We ran WC on Al3CoNb3Si2 (P-62m) and found that its volume of the unit cell is 131.4 Å³ and its number of formula units Z is 1. We ran r²SCAN on Ag2HgSeI2 (Cmc21) and found that its unit cell volume is 794.3 Å³ and its number of atoms in the cell is 24. When CdBaO2 (P3121) is calculated with r2SCAN+rVV10, the unit cell volume (Z = 3) is 231.7 Å³. We ran PET-OMat-S (machine-learned potential) on ZnCd5S4Se2 (Cm) and found that its volume of the unit cell is 630.4 Å³ and its number of formula units Z is 2.